First-principles data

With PET-OMat-S (machine-learned potential), we obtain for HfTi2Pt4Sb4 (space group #40) an average volume per atom of 22.3 A^3/atom.
Calculations on NiSi4P4 (space group #1) with r²SCAN yield a B_0 of 98 GPa.
Calculations on MgCdHgTe3 (space group Cm) with PBEsol yield a speed of sound (shear waves, polycrystal) of 1.493 km s⁻¹ and an elastic Debye temperature θ_D of 154.3 K.
With r2SCAN+U, we obtain for Cr2UO6 (space group #162) (at 300 kelvin) a 3rd-order/2nd-order force ratio in percent for thermal displacements with classical statistics of 14, a percentage contribution of four-phonon processes to the scattering of heat-carrying phonons of 2 and a percentage contribution of tunneling to thermal conductivity of 1.
With r2SCAN with HSE06 band edges, we obtain for the point defect S_{Ga} in CaGa2S4 (space group #70) (Wyckoff site 32h, x = 0.12, y = 0.26, z = 0.75) a spectral width of the emission at T = 300 K (e⁻ capture, initial q = 0) of 0.40 eV.
Calculations on CsNiMnCl6 (space group #5) with HSE06 yield a computed energy band gap of 1.81 eV.
Calculations on YCuAu4Zn2 (space group #166) with r²SCAN yield an EFG V_zz (Zn) of 3.58 ×10²¹ V/m², a η_Q(Zn) of 0.00, a Zn quadrupolar coupling magnitude of 10.5 MHz and a max. NQR freq. (Zn) of 3.16 MHz.
With r2SCAN+rVV10, we obtain for a small electron polaron in monoclinic InSe (remark: no self-trapped carrier was found) a trapping energy of 0.00 eV.